Simulation summary

Q: What does derived from displacements and Berry phases for the dielectric response (r2SCAN+U) give for Ba8Mn8O21 [Pm]?
A: The wavenumber of the lowest infrared-active vibration is 59 cm⁻¹.